DFT results

Compound & Space group & Theory & Remark & Result \\
\hline
BaSnS$_{2}$ & R-3 & hybrid DFT (HSE06) & - & conventional cell volume (hexagonal axes, Z = 18) 2341 Å³ \\
InGa2N3 & Imm2 & DFT (r2SCAN) & - & conventional cell volume (12 atoms) 151.7 Å³ \\
Ni$_{14}$AlAs & P4/mmm & DFT (r2SCAN) & - & conventional cell volume 173.1 Å³; number of atoms in the cell 16; volume per atom 10.82 Å³ \\
V$_{3}$CrAl$_{5}$ & Imm2 & DFT (r2SCAN) & doubtful & conventional cell volume 266.8 Å³; number of formula units Z 2 \\
GeO$_{2}$ & Pna2$_{1}$ & DFT (r2SCAN) & - & conventional cell volume 185.0 Å³; number of formula units Z 4; volume per atom 15.42 Å³ \\
CaSc$_{2}$ZrO$_{6}$ & R3 & DFT (r2SCAN) & - & conventional cell volume (hexagonal axes) 375.6 Å³; number of atoms in the cell 30 \\
Hg$_{3}$Se$_{2}$Te & Pmm2 & Stillinger-Weber (force field) & - & conventional cell volume 359.0 Å³; number of atoms in the cell 12 \\
Cd$_{2}$Zn$_{2}$S$_{3}$Te & P3m1 & PET-OMAD-S (machine-learned potential) & - & conventional cell volume 191.3 Å³; number of formula units Z 1 \\
Ruddlesden–Popper Ba$_{3}$Sn$_{2}$O$_{7}$ & - & DFT (r2SCAN) & - & conventional cell volume 371.0 Å³; number of atoms in the cell 24 \\
Ge$_{5}$S$_{4}$Se & R-3m & N12 & - & conventional cell volume (hexagonal axes) 587.3 Å³; number of formula units Z 3 \\
HfMoSi3C5 & P3m1 & DFT (PBEsol) & - & conventional cell volume 118.3 Å³; number of atoms in the cell 10 \\
CdZnSb2 & P21/c & DFT (r2SCAN) & - & conventional cell volume (16 atoms) 429.4 Å³ \\
ordered PbS$_{0.8}$Se$_{0.2}$ & C2/m & DFT (PBEsol) & - & conventional cell volume (20 atoms) 524.6 Å³; volume per atom 26.23 Å³ \\
Ta$_{3}$Cu$_{2}$ & I4/mmm & BEEF-vdW & - & conventional cell volume (Z = 2) 160.5 Å³ \\
Hf$_{8}$Ga$_{3}$Ge$_{11}$BiTe & Amm2 & DFT (r2SCAN) & - & conventional cell volume 894.2 Å³; number of atoms in the cell 48 \\
Ba$_{2}$SiO$_{4}$ & Fddd & DFT (LDA) & - & conventional cell volume 930.0 Å³; number of formula units Z 8 \\
K$_{3}$HBr$_{2}$ & P-3m1 & r2SCAN+rVV10 & - & conventional cell volume (6 atoms) 185.9 Å³ \\
MoZn$_{3}$ & Pm-3m & revTPSS & - & conventional cell volume (Z = 1) 54.96 Å³ \\
Nb$_{2}$GaC & R-3m & DFT (PBEsol) & - & conventional cell volume (hexagonal axes) 171.6 Å³; number of atoms in the cell 12 \\
Pb$_{7}$GeO$_{8}$ & Cm & rev-vdW-DF2 & - & conventional cell volume 594.2 Å³; number of formula units Z 2 \\
Nb$_{2}$CSTe & Cm & rVV10 & - & conventional cell volume (Z = 2) 182.2 Å³ \\
BaTeSeS & Pmm2 & DFT (r2SCAN) & - & conventional cell volume (Z = 1) 121.1 Å³ \\
TiZn3Ga3 & R-3m & PET-MAD-S 1.6 (machine-learned potential) & - & conventional cell volume (hexagonal axes) 346.5 Å³; number of atoms in the cell 21; volume per atom 16.50 Å³ \\
Zn$_{2}$PI & P-6m2 & DFT (PBEsol) & - & conventional cell volume 81.66 Å³; number of formula units Z 1; volume per atom 20.42 Å³ \\
In$_{3}$PAsSb & P3m1 & PET-MAD-S 1.6 (machine-learned potential) & - & conventional cell volume (6 atoms) 177.0 Å³ \\
wurtzite-derived Zn$_{2}$PN$_{3}$ & - & DFT (PBEsol) & - & conventional cell volume (24 atoms) 249.4 Å³ \\
Ca$_{4}$Nb$_{2}$O$_{9}$ & P-1 & DFT (r2SCAN) & - & conventional cell volume (60 atoms) 769.8 Å³ \\
Fe$_{5}$Co$_{2}$Pd & I-4m2 & SevenNet-0 (machine-learned potential) & doubtful: it relaxed to a cell whose proportions differ from the given one's by over 8% & conventional cell volume 190.0 Å³; number of atoms in the cell 16 \\
In2SeS & R3m & PET-OMat-S+D3(BJ) (machine-learned potential) & - & conventional cell volume (hexagonal axes) 333.3 Å³; number of atoms in the cell 12 \\
Cu$_{4}$Ag$_{3}$In$_{3}$Sn$_{2}$ & Cm & DFT (PBEsol) & - & conventional cell volume 463.3 Å³; number of atoms in the cell 24; volume per atom 19.30 Å³ \\
orthorhombic SiS$_{2}$ & - & DFT (PBE) & - & conventional cell volume 396.7 Å³; number of atoms in the cell 12; volume per atom 33.06 Å³ \\
BaHgGa$_{2}$Al & I-4m2 & PET-MAD-S 1.6 (machine-learned potential) & - & conventional cell volume 237.5 Å³; number of formula units Z 2 \\